Compound & Symmetry & Functional & Calculated Eg^dir [eV] \\
\hline
NpOF & Pmmn & HSE06 & 2.74 \\